| Formula | Symmetry | Functional | Remark | Result |
|---|---|---|---|---|
| SrI2 | R-3m | DFT-LDA | - | unit cell volume (hexagonal axes, Z = 6) 741.9 Å³ |
| LiMgNa₃O₁₂S₃ | Ia-3, cubic | r²SCAN | - | unit cell volume (Z = 8) 1726 Å³ |
| AuCuMgZn | F-43m, cubic | MS2 | - | unit cell volume (Z = 4) 237.1 Å³; volume per atom 14.82 Å³ |
| AgCuIn₄Sn₄ | Amm2, orthorhombic | r²SCAN | doubtful: it relaxed to a cell whose proportions differ from the given one's by over 8% | unit cell volume (Z = 2) 484.3 Å³ |
| Cs₃S₄V | Pnma, orthorhombic | r²SCAN+rVV10 | - | unit cell volume (32 atoms) 1073 Å³ |
| BaN₂Si | I-42d, tetragonal | SOGGA | - | unit cell volume 226.1 Å³; number of formula units Z 4 |
| Mo₂Se₃Te₅W₂ | Cm, monoclinic | rev-vdW-DF2 | - | unit cell volume (24 atoms) 565.2 Å³ |
| Ag₂BaS₂ | P-3m1, trigonal | DFT-LDA | - | unit cell volume (Z = 1) 110.9 Å³; volume per atom 22.18 Å³ |
| Ni3Si | P63/mmc | BEEF-vdW | - | unit cell volume 87.19 Å³; number of atoms in the cell 8 |
| Ga2LuAlO6 | R3 | GGA-PBEsol | - | unit cell volume (hexagonal axes, 30 atoms) 309.3 Å³ |
| BeTe₂Zn | Pna2₁, orthorhombic | HSE | - | unit cell volume (Z = 4) 407.0 Å³ |
| TiSi (titanium monosilicide) | Cmmm, orthorhombic | GGA-PBE | - | unit cell volume 58.45 Å³; number of atoms in the cell 4 |